DFT (LDA) predicts that r-BN (space group R3m) has a unit cell volume (hexagonal axes) of 51.37 Å³ and a number of formula units Z of 3.

WC gives HfZr₂TiO₈ (space group P4̄2m) a unit cell volume of 129.2 Å³, a number of formula units Z of 1 and a volume per atom of 10.76 Å³.

r2SCAN+rVV10 predicts that Cu₂TeS₃ (space group Cm) has a unit cell volume of 232.4 Å³ and a number of formula units Z of 2.

rev-vdW-DF2 predicts that W₄S₃Se₄Te (space group P3m1) has a unit cell volume (12 atoms) of 241.5 Å³ and a volume per atom of 20.13 Å³.

SevenNet-0 (machine-learned potential) predicts that Ta₅Pt₂ (space group I4/mmm) has a unit cell volume of 244.4 Å³ and a number of atoms in the cell of 14.

DFT-PBEsol predicts that CdHg₂SSe₂ (space group Cmc2₁) has a unit cell volume of 657.6 Å³ and a number of formula units Z of 4.

hybrid DFT (HSE06) gives Si5C (space group Imm2) a unit cell volume of 195.1 Å³ and a number of formula units Z of 2.

DFT (r2SCAN) predicts that YZnAsO (space group R-3m) has a unit cell volume (hexagonal axes) of 417.3 Å³, a number of atoms in the cell of 24 and a volume per atom of 17.39 Å³.

SevenNet-0 (machine-learned potential) predicts that LiCu₂AgZrSe₄ (space group P4̄2m) has a unit cell volume (Z = 1) of 211.9 Å³.

hybrid DFT (HSE06) predicts that SrPb2Te2Se (space group C2) has a unit cell volume (24 atoms) of 810.2 Å³ and a volume per atom of 33.76 Å³.

MS-PBEl gives CaPdGa₆ (space group P4/mmm) (remark: doubtful: the cell isn't fully relaxed) a unit cell volume (8 atoms) of 151.5 Å³.

DFT-PBEsol predicts that MgSe (space group R3m) has a unit cell volume (hexagonal axes) of 470.9 Å³ and a number of atoms in the cell of 18.

DFT (LDA) gives PbAtI (space group Cm) a unit cell volume (24 atoms) of 968.5 Å³.

hybrid DFT (HSE06) predicts that AgAl3As2Te2 (space group P-4m2) has a unit cell volume of 213.2 Å³ and a number of atoms in the cell of 8.

PET-MAD (a learned potential that was trained on r2SCAN), at its own relaxed structure and not DFT's gives CsCl-type HfRh a unit cell volume (2 atoms) of 34.72 Å³.

DFT-PBEsol predicts that Hf₂CN₄ (space group P3̄m1) has a unit cell volume of 84.96 Å³ and a number of atoms in the cell of 7.